Calculated properties

Task: estimate the PBE result for rock-salt tin antimonide (space group Fm-3m).
Answer: unit cell volume 237.0 Å³ and number of atoms in the cell 8

Task: estimate the r²SCAN result for orthorhombic La2PtSn6 (space group Cmmm).
Answer: unit cell volume (Z = 2) 495.0 Å³

Q: What does SevenNet-l3i5 (machine-learned potential) give for La4CoBi2 (space group Cmmm) (remark: doubtful: it relaxed to a cell whose proportions differ from the given one's by over 8%)?
A: The unit cell volume is 441.6 Å³ and the number of formula units Z is 2.

Task: estimate the SCAN+rVV10 result for rhombohedral RbKBaSrI6 (space group R3).
Answer: unit cell volume (hexagonal axes) 1512 Å³ and number of formula units Z 3

Task: estimate the r²SCAN result for cubic cadmium selenide (space group F-43m).
Answer: unit cell volume 230.9 Å³ and number of atoms in the cell 8

Task: estimate the r²SCAN result for monoclinic V2Te3 (space group P21/m).
Answer: unit cell volume 251.2 Å³ and number of formula units Z 2

Q: What does r²SCAN give for tetragonal Ni5GaAs (space group P4/mmm)?
A: The unit cell volume (Z = 1) is 83.30 Å³ and the volume per atom is 11.90 Å³.

Task: estimate the MACE-MPA-0 (machine-learned potential) result for orthorhombic MgLa2O4 (space group Cmce).
Answer: unit cell volume (28 atoms) 392.5 Å³

Task: estimate the r²SCAN result for Ca3Ni4In7 (space group C2/m).
Answer: unit cell volume 581.3 Å³, number of atoms in the cell 28 and volume per atom 20.76 Å³

Q: What does r2SCAN+rVV10 give for cadmium chromium sulfide thiospinel?
A: The unit cell volume (56 atoms) is 1075 Å³.

Q: What does WC give for triclinic ZnScTlSSe3 (space group P1)?
A: The unit cell volume (Z = 1) is 181.9 Å³.

Q: What does MACE-MPA-0 (machine-learned potential) give for tetragonal Nb7Cr (space group I4/mmm)?
A: The unit cell volume is 277.4 Å³ and the number of atoms in the cell is 16.